crystal, space group, theory, energy separation to the next band at the valence band maximum [eV], smallest vertical gap to the next band up among states near the conduction band edge [eV], smallest energy separation to the next band among states near the valence band maximum [eV], average in-plane hole effective mass (r2SCAN) [m_0]
Lu2O2IBr, Pmm2, r2SCAN, 1.35, 0.48, 1.17, 0.63